DFT results

We ran r²SCAN with HSE06 band edges on a F-on-O substitution in tetragonal LaNbO4 and found that its number of unpaired electrons in the +1 charge state is 0.00 and its number of unpaired electrons in the 0 charge state is 1.